Simulation summary

compound, space group, system, method, remark, result
tetragonal AuHfNSc2, "P4/mmm, No. 123", -, r2SCAN meta-GGA, -, minimum Sc–N interatomic distance 2.18 Å; minimum Hf–N interatomic distance 2.20 Å; minimum Hf–Au interatomic distance 3.08 Å
Co5Si3, P63/mcm, -, r2SCAN meta-GGA, -, shear modulus G 89 GPa; elastic modulus (E) 231 GPa
hexagonal TaTe6TlW2, "P-62m, No. 189", -, r²SCAN+rVV10, -, magnetic moment 0.0 μB per atom
Ba8IrPdAu2, P2/m, 193Ir Mössbauer spectrum, r2SCAN meta-GGA, -, δ(Ir) relative to metallic Ir 3.07 mm/s
InSe, I4/mmm, -, PBEsol+D3, -, DOS near E_F (about ±0.2 eV) 0.139 states/eV per atom
amorphous Hf68Zr17Al10Si5 oxynitride with 20% N, -, -, r²SCAN+rVV10, a learned potential made the glass; this method failed its lab check; its conductivities tend to be low, harmonic (Allen-Feldman) thermal conductivity at 100 K 0.384 W/(m·K); harmonic (Allen-Feldman) thermal conductivity at 150 K 0.537 W/(m·K); harmonic (Allen-Feldman) thermal conductivity at 200 K 0.658 W/(m·K); harmonic (Allen-Feldman) thermal conductivity at 250 K 0.748 W/(m·K); harmonic (Allen-Feldman) thermal conductivity at 400 K 0.897 W/(m·K); harmonic (Allen-Feldman) thermal conductivity at 500 K 0.944 W/(m·K)
L12 ScAl3, Pm-3m, "(111) surface, ending in ScAl3 over ScAl3", r2SCAN meta-GGA, -, outward relaxation of surface Sc atoms relative to the slab center -0.04 Å; outward relaxation of surface Al atoms relative to the slab center 0.14 Å
trigonal AgPdPt, "P3m1, No. 156", -, r2SCAN meta-GGA, -, "perceptual lightness L* 85; redness (a*) 0.00; yellowness (b*) 7; CIE 1976 a,b chroma 7"
cubic ordered ZnTe0.75Se0.25, "P-43m, No. 215", Zn-site Li, HSE06 hybrid DFT, -, transition level ε(0/1-) measured from the VBM 0.08 eV; transition level ε(0/1-) measured down from the CBM 2.00 eV
PdTiO4, Pmn21, -, r²SCANh, -, formation energy -1.9 eV per atom
monoclinic F5NaNp, "C2/c, No. 15", -, r2SCAN meta-GGA, -, magnetic moment 0.4 μB per atom
triclinic Ag3CuS8Si2Zn2, "P1, No. 1", "+2% uniaxial strain along [010], other dimensions held", r2SCAN meta-GGA, -, ⟨d_NN⟩ 2.247 Å; shortest S–neighbor distance in the first coordination shell 2.117 Å; longest S–neighbour distance in the first coordination sphere 2.600 Å
CaCu2S2, P-3m1, electrons, HSE06 with spin–orbit coupling, -, S at carrier concentration 1e+18 cm⁻³ and T = 300 K -305 uV/K; S at carrier concentration 1e+19 cm⁻³ and T = 300 K -130 uV/K; S at carrier concentration 1e+20 cm⁻³ and T = 300 K -35 uV/K
Sr2MnUS5, Cmc21, -, r2SCAN meta-GGA, -, volume 24 Å³/atom
Y2Pt4InAl, P-3m1, -, r2SCAN meta-GGA, -, shear modulus G 43.3 GPa; elastic modulus (E) 117 GPa; Poisson's ratio 0.36; D_calc 11.7 g/cc; bulk modulus B 136 GPa; Ranganathan–Ostoja-Starzewski anisotropy index 0.40
cubic Ba2HgMoO6, "Fm-3m, No. 225", -, r2SCAN meta-GGA, -, electron band mass 2.65 m_0
monoclinic Ag2GeTe3, "Cc, No. 9", -, r²SCAN with spin–orbit coupling, "The undoped crystal's own electrons and holes change the coefficient by 10 μV/K or more up to 10¹⁹ per cm³ at 300 K, up to 10¹⁹ at 600 K and up to 10²⁰ at 900 K, and the second set's often at heavier doping and lower temperature too. Those values, of which some even have their sign reversed, hang on the gap, and on giving electrons and holes the same relaxation time. r2SCAN usually makes a gap too narrow. HSE06 gives these bands a gap of 0.27 eV", ratio of electrical conductivity to relaxation time along the highest-conductivity axis at 300 K without doping 0.38 ×10¹⁸ per Ω m s; ratio of electrical conductivity to relaxation time along the highest-conductivity axis at 600 K without doping 1.6 ×10¹⁸ per Ω m s; ratio of electrical conductivity to relaxation time along the highest-conductivity axis at 900 K without doping 4.1 ×10¹⁸ per Ω m s; undoped electrical conductivity over relaxation time along the second principal axis at 300 K 0.17 ×10¹⁸ per Ω m s; undoped electrical conductivity over relaxation time along the second principal axis at 600 K 0.88 ×10¹⁸ per Ω m s; undoped electrical conductivity over relaxation time along the second principal axis at 900 K 2.4 ×10¹⁸ per Ω m s
rhombohedral PSTb2, "R-3m, No. 166", -, r2SCAN meta-GGA, -, formation energy -2.2 eV per atom
monoclinic Cl5CsCuMn, "C2/c, No. 15", -, r²SCAN+U+rVV10, -, electric field gradient (EFG) V_zz at cesium nuclei 5.22 ×10²¹ V/m²; EFG asymmetry parameter η at the Cs site 0.22; magnitude of the Cs quadrupole coupling constant 0.433 MHz; highest ν_NQR(Cs) 0.092 MHz; electric field gradient (EFG) V_zz at copper nuclei -15.1 ×10²¹ V/m²; EFG asymmetry parameter η at the Cu site 0.01
tetragonal Au2GeTe4Zn, "I-4, No. 82", -, PET-OMat-S (machine-learned potential), -, elastic stiffness coefficient c44 24.49 GPa; ν_VRH 0.323; longitudinal wave velocity of the polycrystalline aggregate 3.122 km s⁻¹; transverse acoustic velocity v_T in polycrystalline form 1.597 km s⁻¹; elastic-constant Debye temperature T_D 169.6 K
monoclinic CTaZr, "P2_1/m, No. 11", -, DFT (PBEsol), -, lowest zone-center optical phonon frequency (negative if imaginary) 122.5 cm⁻¹
monoclinic Cr2N4TiV, "Cm, No. 8", -, DFT (PBEsol), -, DOS near E_F (about ±0.4 eV) 0.462 states/eV per atom; maximum local spin moment 1.962 μ_B
PbSn2Po3, Immm, -, r²SCAN+rVV10, -, lead 6s density of states at the Fermi energy per eV per lead atom 0.001; lead 6p density of states at the Fermi energy per eV per lead atom 0.008; tin 5s density of states at the Fermi energy per eV per tin atom 0.003; tin 5p density of states at the Fermi energy per eV per tin atom 0.008; polonium 6p density of states at the Fermi energy per eV per polonium atom 0.006
orthorhombic O4TeZn, "Pbcn, No. 60", -, r2SCAN meta-GGA, without LO-TO splitting, highest phonon wavenumber at q = 0 (without LO–TO splitting) 779 cm⁻¹